DFT results

NbSn (Pm-3m) by optPBE-vdW → cell volume V (2 atoms) 40.23 Å³
LaAuSi (I41md) by DFT-r2SCAN → unit cell volume 280.4 Å³, number of atoms in the cell 12, volume per atom 23.37 Å³
Ga₄Al₂PSb₂As₃ (P1, No. 1) by PET-OMat-S (machine-learned potential) → conventional cell volume (12 atoms) 302.1 Å³, volume per atom 25.17 Å³
Cd₃BiO₈ (R3̄m, No. 166) by MACE-MPA-0 (machine-learned potential) → unit cell volume (hexagonal axes, 36 atoms) 675.3 Å³
Sc₃Ti₅P₈ (R3̄m, No. 166) by PET-OMat-S (machine-learned potential) → conventional cell volume (hexagonal axes, 48 atoms) 796.7 Å³
GaSe (gallium selenide) (I4/mmm, No. 139) by PBEsol+D3(BJ) → unit cell volume (8 atoms) 153.7 Å³
PbCaFeTaO₆ (F4̄3m, No. 216) by MACE-MPA-0 (machine-learned potential) → conventional cell volume (40 atoms) 515.7 Å³, volume per atom 12.89 Å³
Ca₃Mg₆Sb₂NAs₃ (P31m, No. 157) by PET-MAD-S 1.6 (machine-learned potential) → volume of the unit cell 361.6 Å³, number of formula units Z 1, volume per atom 24.11 Å³
ScRuNiGe₂ (I4̄m2, No. 119) by SevenNet-0 (machine-learned potential) → unit cell volume (10 atoms) 161.1 Å³
NaAgMgSiO₄ (Pc, No. 7) by r2SCAN+rVV10 → unit cell volume 201.9 Å³, number of atoms in the cell 16
GeSiO₄ (P4̄2₁m, No. 113) by rigid-ion Morse (force field) → unit cell volume 106.6 Å³, number of formula units Z 2
InSc₃N₄ (Pmm2, No. 25) by DFT-PBEsol → unit cell volume 108.4 Å³, number of formula units Z 1, volume per atom 13.55 Å³
Al2S3 (C2/m) by PBE+D3 → volume of the conventional unit cell (20 atoms) 374.7 Å³, volume per atom 18.74 Å³
Ba₃Si₆O₁₂N₂ (P3̄, No. 147) by DFT-r2SCAN → volume of the unit cell 317.6 Å³, number of atoms in the cell 23
In6GaP2As5 (R3m) by DFT-r2SCAN → unit cell volume (hexagonal axes) 1130 Å³, number of atoms in the cell 42
LaAgIn₂ (R3m, No. 160) by r2SCAN+SOC → unit cell volume (hexagonal axes, Z = 3) 301.2 Å³